Computed values

formula & symmetry & theory & computed band gap [eV] \\
\hline
Ba$_2$GdCu$_3$O$_6$ & P4/mmm, #123 & r2SCAN+U & 0.82 \\
Mg$_2$Cu$_6$B & Fm$\bar{3}$m, #225 & HSE06 & 0.00 \\